orthorhombic FeNa$_{2}$KO$_{3}$ [#62] / a test of r2SCAN's magnetic order (no splitting calculated) (remark: not an altermagnet) / mean altermagnetic splitting in HSE06 0.000 eV
trigonal NaCe(SO$_{4}$)$_{2}$·H$_{2}$O [#145] / a test of r2SCAN+U's magnetic order (no splitting calculated) (remark: not an altermagnet) / mean altermagnetic splitting in HSE06 0.000 eV
monoclinic MnSO$_{5}$H [#15] / a test of r2SCAN+U's magnetic order (no splitting calculated) / mean altermagnetic splitting in HSE06 0.000 eV